DFT results

Calculations on zirconium titanium nitride (ZrTiN) (Pmmn, No. 59) with r2SCAN yield a plasma energy of 3.9 eV, a root mean square Fermi speed of 0.38 ×10⁶ m/s, a coupling weighted logarithmic mean phonon energy of 23 meV, a coupling weighted root mean square phonon energy of 32 meV, a lambda times mean square phonon energy of 600 meV² and a phonon energy below which half of lambda lies of 20 meV.

Calculations on kotulskite (PdTe) (P6₃/mmc, No. 194) with PBEsol with spin–orbit coupling yield a plasma energy of 5.5 eV, a root mean square Fermi speed of 0.59 ×10⁶ m/s, a coupling weighted logarithmic mean phonon energy of 9.7 meV, a coupling weighted root mean square phonon energy of 11 meV, a lambda times mean square phonon energy of 92 meV² and a phonon energy below which half of lambda lies of 9.7 meV.

Calculations on Y2MgCu2 (P4/mbm) with r2SCAN yield a plasma energy (a) of 4.1 eV and a plasma energy (c) of 4.1 eV.

Calculations on zirconium vanadium phosphide (ZrVP) (Pnma, No. 62) with r2SCAN yield a plasma energy of 2.7 eV, a root mean square Fermi speed of 0.32 ×10⁶ m/s, a coupling weighted logarithmic mean phonon energy of 27 meV, a coupling weighted root mean square phonon energy of 30 meV, a lambda times mean square phonon energy of 280 meV² and a phonon energy below which half of lambda lies of 27 meV.